Compound	Space group	Theory	Result
Mn3W2O8	C2/c	r2SCAN+U	max. atomic moment 4.19 μB; magnetization 0.00 T; energetic preference for ferromagnetism over the lowest-lying alternative ordering -46 meV per magnetic atom
Rb₃CePr₂Se₆	C2/m, monoclinic	r2SCAN+rVV10	Ce–Se nearest-neighbor distance 3.00 Å; Pr–Se nearest-neighbor distance 3.00 Å; Rb–Se nearest-neighbor distance 3.44 Å